{"compound": "antimony arsenide", "space_group": "No. 51", "system": "Pmma order with 67% unlike pairs", "method": "RPA@r²SCAN", "total-energy difference E − E(ordered Imm2) [meV atom⁻¹]": 39.06}